compound, symmetry, theory, result
tetragonal Al4PBiSb2, #115, DFT-PBEsol, unit cell volume 218.7 Å³; number of formula units Z 1
Mo6RuCu, Pm-3, MACE-MPA-0 (machine-learned potential), conventional cell volume (8 atoms) 120.7 Å³
ScSiTe3, P-31m, r2SCAN+D3(BJ), volume of the conventional unit cell 305.1 Å³; number of atoms in the cell 10
FePt3Pd2, Pmmm, EAM (force field), unit cell volume (12 atoms) 169.8 Å³
Ti8TaW11N20, P4mm, DFT-r2SCAN, volume of the unit cell 430.8 Å³; number of atoms in the cell 40
Zn6Al10B, R3m, DFT-r2SCAN, "volume of the conventional unit cell (hexagonal axes, 51 atoms) 767.6 Å³"
VCoSi, F-43m, DFT-PBEsol, unit cell volume (12 atoms) 155.3 Å³; volume per atom 12.94 Å³
trigonal ScTa2C3 (scandium tantalum carbide), #164, DFT-PBEsol, unit cell volume (6 atoms) 67.56 Å³
trigonal HfW2S6 (hafnium tungsten sulfide), #162, r2SCAN+D3(BJ), volume of the conventional unit cell 171.4 Å³; number of formula units Z 1; volume per atom 19.05 Å³
orthorhombic HfGeNbN4, #20, DFT-r2SCAN, unit-cell volume 658.6 Å³; number of formula units Z 8; volume per atom 11.76 Å³
alpha-aluminum arsenate, -, DFT-PBEsol, cell volume V 250.1 Å³; number of atoms in the cell 18
orthorhombic Cs2LiVO4 (cesium lithium vanadium oxide), #36, PET-OMAD-S+D3(BJ) (machine-learned potential), unit cell volume 560.8 Å³; number of formula units Z 4; volume per atom 17.52 Å³
orthorhombic Fe2Pt3PdNi2 intermetallic, #25, DFT-PBEsol, unit-cell volume (Z = 1) 104.9 Å³; volume per atom 13.11 Å³
C3Si4Ge7, R3m, DFT-PBEsol, "unit cell volume (hexagonal axes, 42 atoms) 719.8 Å³; volume per atom 17.14 Å³"
tetragonal Sr2MnNbO6 (strontium manganese niobium oxide), #87, r2SCAN+U, unit cell volume (20 atoms) 250.2 Å³
monoclinic MnNi5Cu3Zn intermetallic, #8, DFT-r2SCAN, volume of the unit cell 224.8 Å³; number of formula units Z 2